DFT results

1. V9O22 (P21/m): r2SCAN+U (remark: metallic, and in good metals electrons carry most of the heat) K/G 1.79, longitudinal wave velocity 6.03 km/s, shear-wave speed cs 3.41 km/s, Debye sound velocity vD 3.80 km/s, Debye temperature θD 490 K, lower limit of lattice thermal conductivity 1.3 W/(m·K)
2. C₈H₁₂CdN₆O₄S₂ (P2₁/c, monoclinic): r2SCAN+rVV10 K/G 2.68, longitudinal wave velocity 4.30 km/s, shear-wave speed cs 2.15 km/s, Debye sound velocity vD 2.41 km/s, Debye temperature θD 317 K, lower limit of lattice thermal conductivity 0.94 W/(m·K)